{"compound": "CaAg4SnTe4", "space_group": "P-3m1", "method": "HSEsol", "conventional cell volume (Z = 1) [Å³]": 266.0}
{"compound": "wurtzite gallium nitride", "space_group": "P63mc", "method": "WC", "conventional cell volume (Z = 2) [Å³]": 47.32, "volume per atom [Å³]": 11.83}
{"compound": "Sc3BiSeS5", "space_group": "P21/m", "method": "MACE-MPA-0 (machine-learned potential)", "conventional cell volume [Å³]": 434.8, "number of formula units Z": 2}
{"compound": "Cu2ZnSiS2Se2", "space_group": "Fmm2", "method": "MACE-MPA-0 (machine-learned potential)", "conventional cell volume [Å³]": 644.0, "number of formula units Z": 4}
{"compound": "intermetallic PdAlSn", "space_group": "F-43m", "method": "GGA-PBEsol", "conventional cell volume [Å³]": 231.8, "number of formula units Z": 4}
{"compound": "Ti8O11", "space_group": "P1", "method": "r²SCAN+U", "conventional cell volume (19 atoms) [Å³]": 211.5}
{"compound": "KLuTe2 (potassium lutetium telluride)", "space_group": "R-3m", "method": "AM05", "conventional cell volume (hexagonal axes) [Å³]": 402.5, "number of atoms in the cell": 12}
{"compound": "TiAl7O12 (titanium aluminum oxide)", "space_group": "P1", "method": "GGA-PBEsol", "conventional cell volume (Z = 1) [Å³]": 172.0}
{"compound": "PdAu4In", "space_group": "P-1", "method": "r²SCAN", "conventional cell volume [Å³]": 105.2, "number of atoms in the cell": 6, "volume per atom [Å³]": 17.54}
{"compound": "WOI2", "space_group": "R-3", "method": "r²SCAN+rVV10", "conventional cell volume (hexagonal axes, 72 atoms) [Å³]": 2038, "volume per atom [Å³]": 28.31}
{"compound": "β-sodium disulfide", "method": "r²SCAN+rVV10", "conventional cell volume [Å³]": 171.0, "number of atoms in the cell": 8, "volume per atom [Å³]": 21.37}
{"compound": "LaSn2Pb", "space_group": "P4/mmm", "method": "PET-OMat-S (machine-learned potential)", "conventional cell volume [Å³]": 115.6, "number of atoms in the cell": 4, "volume per atom [Å³]": 28.90}
{"compound": "LiBe4N3 (lithium beryllium nitride)", "space_group": "P21", "method": "r²SCAN", "conventional cell volume [Å³]": 118.7, "number of atoms in the cell": 16}
{"compound": "fcc nickel", "method": "GGA-PBEsol", "conventional cell volume (4 atoms) [Å³]": 41.69, "volume per atom [Å³]": 10.42}
{"compound": "La2SbTe", "space_group": "Imma", "method": "GGA-PBEsol", "conventional cell volume [Å³]": 1060, "number of atoms in the cell": 32}
{"compound": "GaBr2I", "space_group": "C2/m", "method": "rev-vdW-DF2", "conventional cell volume (Z = 4) [Å³]": 488.8, "volume per atom [Å³]": 30.55}
{"compound": "SrH2S2", "space_group": "P-3m1", "method": "vdW-DF", "conventional cell volume (Z = 1) [Å³]": 115.8}
{"compound": "Hg2SeTe", "space_group": "R3m", "method": "r²SCAN", "conventional cell volume (hexagonal axes) [Å³]": 390.0, "number of formula units Z": 3}
{"compound": "Al2Ga2PAs3", "space_group": "Pmm2", "method": "DFT-LDA", "conventional cell volume (8 atoms) [Å³]": 174.1}
{"compound": "In3P2As", "space_group": "Pmm2", "method": "GGA-PBEsol", "conventional cell volume (Z = 2) [Å³]": 315.3}
{"compound": "L12 triuranium silicide", "method": "r²SCAN", "conventional cell volume [Å³]": 76.29, "number of formula units Z": 1, "volume per atom [Å³]": 19.07}
{"compound": "CaCdPb2", "space_group": "P4/mmm", "method": "GGA-PBEsol", "conventional cell volume [Å³]": 110.4, "number of formula units Z": 1, "volume per atom [Å³]": 27.61}
{"compound": "ZrVS2Se2", "space_group": "Pm", "method": "PBE+D3(BJ)", "conventional cell volume (6 atoms) [Å³]": 121.0, "volume per atom [Å³]": 20.17}
{"compound": "Ta2NbMoC3 (tantalum niobium molybdenum carbide)", "space_group": "Pm", "method": "r²SCAN", "conventional cell volume [Å³]": 169.2, "number of atoms in the cell": 14, "volume per atom [Å³]": 12.09}